crystal & symmetry & functional & result \\
\hline
orthorhombic Po2 Rb6 S1 & No. 62 & r2SCAN+rVV10 & cell volume (36 atoms) 1538 Å³; volume per atom 42.73 Å³ \\
tetragonal barium iron niobate & No. 139 & DFT (PBEsol) & cell volume 262.1 Å³; number of formula units Z 2; volume per atom 13.11 Å³ \\
CuAu-ordered Ga2AsP & P-4m2 & GFN1-xTB (tight binding) & cell volume 92.80 Å³; number of formula units Z 1 \\
orthorhombic Se6 Te1 Zn7 & No. 44 & DFT (PBEsol) & cell volume 646.6 Å³; number of formula units Z 2 \\
rhombohedral Hg4 Se2 Te5 Zn3 & No. 160 & DFT (r2SCAN) & cell volume (hexagonal axes, 42 atoms) 1293 Å³ \\
SnO & R3 & r2SCAN+rVV10 & cell volume (hexagonal axes) 435.8 Å³; number of formula units Z 12; volume per atom 18.16 Å³ \\
CaF2-type cobalt disilicide & - & vdW-DF2 & cell volume (12 atoms) 165.0 Å³ \\
tetragonal Mn1 Mo7 & No. 123 & DFT (PBEsol) & cell volume 118.5 Å³; number of formula units Z 1; volume per atom 14.81 Å³ \\
Sr4MgZnN4 & Cmmm & SevenNet-l3i5 (machine-learned potential) & cell volume 399.3 Å³; number of formula units Z 2 \\
orthorhombic Pb8 S8 Se1 Sn2 Te1 & No. 38 & PET-MAD-S 1.6 (machine-learned potential) & cell volume 1120 Å³; number of formula units Z 2; volume per atom 28.00 Å³ \\
hexagonal Hf1 N2 Ta1 & No. 187 & DFT (PBEsol) & cell volume 43.44 Å³; number of atoms in the cell 4 \\
triclinic Cu2 O6 Ru1 W1 & No. 2 & DFT (r2SCAN) & cell volume 228.0 Å³; number of atoms in the cell 20 \\
Y4P3S & Pm-3m & DFT (PBE) & cell volume 178.5 Å³; number of atoms in the cell 8 \\
monoclinic Ag1 Mo1 O8 S2 & No. 12 & r2SCAN+U & cell volume (Z = 2) 321.8 Å³; volume per atom 13.41 Å³ \\
rhombohedral Bi1 Ge2 Sb3 Te8 & No. 160 & PET-MAD-S 1.6 (machine-learned potential) & cell volume (hexagonal axes, Z = 3) 1274 Å³ \\
orthorhombic Cu3 Ni13 & No. 38 & DFT (r2SCAN) & cell volume 341.1 Å³; number of formula units Z 2 \\
tetragonal Ag2 Hg1 Si1 Te4 & No. 82 & r2SCAN+rVV10 & cell volume 496.5 Å³; number of formula units Z 2; volume per atom 31.03 Å³ \\
Rb2Cu2HfTe4 & C2/m & PET-OMat-S (machine-learned potential) & cell volume 544.5 Å³; number of atoms in the cell 18 \\
cubic Ag1 W1 & No. 221 & MACE-MPA-0 (machine-learned potential) & cell volume 33.45 Å³; number of atoms in the cell 2 \\
rhombohedral As1 Te2 Tl1 & No. 166 & SOGGA & cell volume (hexagonal axes, Z = 3) 345.4 Å³ \\
monazite-type lanthanum chromate(V) & - & r2SCAN+U & cell volume (Z = 4) 329.3 Å³ \\
VAl & P21/m & DFT (PBEsol) & cell volume 55.58 Å³; number of formula units Z 2 \\
PdCd3 & Pm-3m & DFT (PBEsol) & cell volume 72.31 Å³; number of atoms in the cell 4 \\
monoclinic strontium monogermanide & No. 14 & DFT (r2SCAN) & cell volume 455.2 Å³; number of atoms in the cell 16 \\
LiBaLaHf3O9 & P3m1 & DFT (PBE) & cell volume 213.8 Å³; number of formula units Z 1 \\
monoclinic In4 Ni3 Pd1 Sr4 & No. 6 & SevenNet-l3i5 (machine-learned potential) & cell volume 292.6 Å³; number of formula units Z 1; volume per atom 24.38 Å³ \\
monoclinic Al1 As1 Si1 & No. 8 & r2SCAN+D3(BJ) & cell volume (12 atoms) 261.6 Å³ \\
monoclinic Ca1 Ga1 H5 & No. 4 & hybrid DFT (HSE06) & cell volume (Z = 2) 149.5 Å³ \\
rhombohedral Li16 N8 Nb2 O1 & No. 148 & PET-OMat-S (machine-learned potential) & cell volume (hexagonal axes, Z = 3) 789.0 Å³ \\
monoclinic ordered Hf0.375Ti0.625N & No. 10 & DFT (PBEsol) & cell volume 162.0 Å³; number of atoms in the cell 16 \\
cubic Laves phase NbCr2 & - & SevenNet-0 (machine-learned potential) & cell volume (Z = 8) 337.5 Å³; volume per atom 14.06 Å³ \\
rhombohedral Al1 Bi2 O6 Sc1 & No. 146 & SevenNet-l3i5 (machine-learned potential) & cell volume (hexagonal axes, Z = 3) 379.6 Å³; volume per atom 12.65 Å³ \\